* TiHf6Zr2 [Amm2]: BLYP density of states within about 0.4 eV of the Fermi energy 1.084 states/eV per atom